Simulation summary

DFT (r2SCAN) gives Ta$_4$ZnS$_8$ (F$\bar{4}$3m, No. 216) a shortest Zn–S bond length of 2.33 angstrom and a shortest Ta–S bond length of 2.41 angstrom.
DFT (r2SCAN) predicts that Ir$_9$FeTa$_2$ (P4/mmm, No. 123) has a shortest Fe–Ir bond length of 2.71 angstrom, a shortest Ir–Ir distance of 2.71 angstrom and a shortest Ta–Ir bond length of 2.72 angstrom.
r²SCAN+rVV10 gives Sn$_2$BiAgSe$_4$ (P2/m, No. 10) a shortest Ag–Se bond length of 2.83 angstrom, a shortest Sn–Se bond length of 2.92 angstrom and a shortest Bi–Se bond length of 2.93 angstrom.
DFT (r2SCAN) gives InIrCoHf (F$\bar{4}$3m, No. 216) a shortest Co–In bond length of 2.77 angstrom, a shortest Hf–Co bond length of 2.77 angstrom and a shortest Hf–Ir bond length of 2.77 angstrom.
DFT (r2SCAN) gives CdSrGe (Pnma, No. 62) a shortest Cd–Ge bond length of 2.80 angstrom and a shortest Sr–Ge bond length of 3.27 angstrom.
DFT (r2SCAN) predicts that Nb$_3$S$_4$ (C2/m, No. 12) has a shortest Nb–S bond length of 2.45 angstrom.
r²SCAN+U gives La18Ni12O41 (Cm) a shortest Ni–O bond length of 1.88 angstrom and a shortest La–O bond length of 2.33 angstrom.
r²SCAN+rVV10 gives NpTlCl$_5$ (C2/c, No. 15) a shortest Np–Cl bond length of 2.54 angstrom and a shortest Tl–Cl bond length of 3.18 angstrom.
DFT (r2SCAN) gives RuWV (P4/nmm, No. 129) a shortest V–Ru bond length of 2.53 angstrom and a shortest W–W distance of 2.66 angstrom.
r²SCAN+rVV10 predicts that Cu$_5$AgCl$_{12}$ (P$\bar{1}$, No. 2) has a shortest Cu–Cl bond length of 2.25 angstrom and a shortest Ag–Cl bond length of 2.45 angstrom.
DFT (r2SCAN) predicts that UCo3B2 (P6/mmm) has a shortest Co–B bond length of 2.07 angstrom and a shortest U–B bond length of 2.86 angstrom.
DFT (r2SCAN) predicts that SrLa2Sc2O7 (I4/mmm) has a shortest Sc–O bond length of 2.03 angstrom, a shortest La–O bond length of 2.28 angstrom and a shortest Sr–O bond length of 2.87 angstrom.
r²SCAN+rVV10 predicts that ThKCs$_2$At$_6$ (P4/mmm, No. 123) has a shortest Th–At bond length of 3.17 angstrom, a shortest K–At bond length of 3.32 angstrom and a shortest Cs–At bond length of 4.44 angstrom.
DFT (r2SCAN) gives CrMnTlSe$_3$ (P2$_1$/m, No. 11) a shortest Mn–Se bond length of 2.44 angstrom, a shortest Cr–Se bond length of 2.50 angstrom and a shortest Tl–Se bond length of 3.23 angstrom.
DFT (r2SCAN) gives WK$_3$N$_3$ (Cmcm, No. 63) a shortest W–N bond length of 1.82 angstrom and a shortest K–N bond length of 2.75 angstrom.
r²SCAN+rVV10 gives ScBa$_2$Sb$_2$ (Ibam, No. 72) a shortest Sc–Sb bond length of 2.89 angstrom and a shortest Ba–Sb bond length of 3.51 angstrom.
DFT (r2SCAN) gives AuZrGe (Pnma, No. 62) a shortest Au–Ge bond length of 2.56 angstrom and a shortest Zr–Ge bond length of 2.87 angstrom.
DFT (r2SCAN) gives TaTiYO$_6$ (P$\bar{3}$1c, No. 163) a shortest Ti–O bond length of 1.96 angstrom, a shortest Ta–O bond length of 1.98 angstrom and a shortest Y–O bond length of 2.30 angstrom.
DFT (r2SCAN) gives AlAuHf (P$\bar{6}$2m, No. 189) a shortest Au–Al bond length of 2.59 angstrom and a shortest Hf–Au bond length of 2.84 angstrom.
r²SCAN+U gives RuMnBi$_2$O$_8$ (Cmmm, No. 65) a shortest Ru–O bond length of 1.93 angstrom, a shortest Mn–O bond length of 1.94 angstrom and a shortest Bi–O bond length of 2.14 angstrom.
r²SCAN+U predicts that Cr$_2$Al$_3$Y$_3$O$_{12}$ (Ia$\bar{3}$d, No. 230) has a shortest Al–O bond length of 1.77 angstrom, a shortest Cr–O bond length of 2.00 angstrom and a shortest Y–O bond length of 2.33 angstrom.
r²SCAN+rVV10 predicts that YVS4 (P-1) has a shortest V–S bond length of 2.10 angstrom and a shortest Y–S bond length of 2.72 angstrom.
DFT (r2SCAN) predicts that KH3F4 (R-3c) has a shortest H–F bond length of 0.98 angstrom and a shortest K–F bond length of 2.70 angstrom.
DFT (r2SCAN) predicts that Cd2Ru2O7 (Fd-3m) has a shortest Ru–O bond length of 1.93 angstrom and a shortest Cd–O bond length of 2.19 angstrom.
r²SCAN+rVV10 gives SmLaK$_2$Se$_4$ (P2/m, No. 10) a shortest Sm–Se bond length of 2.94 angstrom, a shortest La–Se bond length of 3.01 angstrom and a shortest K–Se bond length of 3.28 angstrom.
DFT (r2SCAN) predicts that Y2ScCu2 (P4/mbm) has a shortest Cu–Cu distance of 2.72 angstrom, a shortest Y–Cu bond length of 2.94 angstrom and a shortest Sc–Cu bond length of 3.05 angstrom.
r²SCAN+rVV10 gives YLi$_2$Cs$_3$Br$_9$ (P$\bar{3}$m1, No. 164) a shortest Li–Br bond length of 2.64 angstrom, a shortest Y–Br bond length of 2.76 angstrom and a shortest Cs–Br bond length of 3.82 angstrom.
r²SCAN+rVV10 gives TmSc2In3Se6 (C2/m) a shortest Sc–Se bond length of 2.72 angstrom, a shortest Tm–Se bond length of 2.79 angstrom and a shortest In–Se bond length of 3.18 angstrom.
DFT (r2SCAN) predicts that α-Sn (Fd-3m) has a shortest Sn–Sn distance of 2.84 angstrom.
r²SCAN+rVV10 predicts that PuNpK$_2$Te$_4$ (P2/m, No. 10) has a shortest Pu–Te bond length of 3.16 angstrom, a shortest Np–Te bond length of 3.17 angstrom and a shortest K–Te bond length of 3.54 angstrom.
DFT (r2SCAN) predicts that MoFe2Ni (P4/mmm) has a shortest Fe–Fe distance of 2.54 angstrom and a shortest Mo–Ni bond length of 2.54 angstrom.
DFT (r2SCAN) predicts that AlRu$_2$B$_2$ (I4/mmm, No. 139) has a shortest B–B distance of 2.04 angstrom, a shortest Ru–B bond length of 2.18 angstrom and a shortest Ru–Al bond length of 2.58 angstrom.